Computed values

formula & symmetry & system & method & remark & surface energy [J/m2] \\
\hline
SrLaNi8B2 & P6/mmm & (11-22) surface, no spin & DFT (LDA) & - & 1.96 \\
WMo$_4$Si$_3$ & No. 140 & (101) slab, 4.4 Å film & hybrid DFT (HSE06) & doubtful: it includes the strain energy of another functional's geometry & 2.39 \\
tetragonal copper cadmium germanium selenide & - & (001) slab & DFT (r2SCAN) & may be polar & 0.92 \\
GdNiP & No. 194 & (10$\bar{1}$4) slab, terminated by NiP over 2 Gd & DFT (r2SCAN) & - & 1.39 \\
shandite-type Pd$_3$Tl$_2$S$_2$ & - & (0001) slab, terminated by half a layer of Tl over S & DFT (r2SCAN) & - & 0.32 \\
Ta$_2$WTiC$_4$ & No. 119 & (100) slab, 11.0 Å film & DFT (PBEsol) & - & 1.70 \\
Ag2CuSnTe4 & I-42m & (100) surface, 6.1 Å film & BEEF-vdW & doubtful: it includes the strain energy of another functional's geometry & 0.42 \\
OsSi$_7$ & No. 148 & (11$\bar{2}$0) slab & DFT (r2SCAN) & - & 1.34 \\
Ca2LaReO4(PO4)2 & I41/amd & (110) surface & DFT (r2SCAN) & - & 0.63 \\
Ba3Cu2ScInO5Te2 & Cmcm & (010) surface & DFT (r2SCAN) & - & 0.67 \\
β-NaFeO2-type cadmium germanium nitride & - & (110) slab & DFT (r2SCAN) & may be polar & 1.67 \\
Sc$_2$Au$_2$Tl & No. 127 & (310) slab & r²SCAN+rVV10 & - & 1.43 \\
BaPdPt$_2$ & No. 166 & (0001) slab & DFT (PBEsol) & - & 0.97 \\
LiHf2ZrRu2Ir3Al2Si & P3m1 & (10-13) surface & DFT (r2SCAN) & may be polar & 2.28 \\
Ca$_4$GeN$_4$ & No. 14 & (100) slab, terminated by Ca over N & DFT (r2SCAN) & - & 1.18 \\
Zr$_4$Ni$_3$Ge & No. 6 & (21$\bar{1}$) slab, no spin & DFT (PBEsol) & - & 1.74 \\
BaAgCuSiSe$_4$ & No. 82 & (001) slab & DFT (r2SCAN) & may be polar & 0.57 \\
MgRhIn & No. 43 & (113) slab & DFT (r2SCAN) & - & 1.10 \\
LaAg$_5$F$_8$ & No. 119 & (110) slab & DFT (r2SCAN) & - & 0.36 \\
Ca$_2$TiO$_4$ & No. 70 & (001) slab, terminated by 2 O over Ca$_2$Ti & DFT (r2SCAN) & - & 0.89 \\
SrHN & No. 63 & (001) slab, 13.6 Å film & hybrid DFT (HSE06) & - & 0.31 \\
Gd2CrNiSi4 & Pmmn & (110) surface & DFT (r2SCAN) & - & 1.57 \\
YPd3Au4 & I4/mmm & (100) surface, 8.1 Å film & DFT (r2SCAN) & - & 1.20 \\
AgCu3O4 & P-6m2 & (11-20) surface & DFT (r2SCAN) & - & 1.03 \\
CoSbSe & No. 198 & (110) slab, no spin & DFT (r2SCAN) & - & 1.22 \\
ZnAlON & No. 29 & (010) slab & DFT (r2SCAN) & - & 1.13 \\
SrRhGa & No. 129 & (100) slab, 4.4 Å film & PET-MAD-S 1.6 (machine-learned potential) & - & 0.97 \\
La$_3$Zn$_3$As$_3$N$_2$ & No. 59 & (310) slab & r²SCAN+rVV10 & - & 0.89 \\
Zr4PtGa3 & Amm2 & (210) surface & DFT (r2SCAN) & - & 1.64 \\
YMoN2 & Pnma & (012) surface & DFT (r2SCAN) & - & 1.83 \\
ScPbIO6 & P312 & (11-20) surface, 10.7 Å film & DFT (LDA) & doubtful: it includes the strain energy of another functional's geometry & 1.18 \\
Nb$_2$Cr$_2$C$_3$ & No. 63 & (023) slab & DFT (r2SCAN) & - & 2.10 \\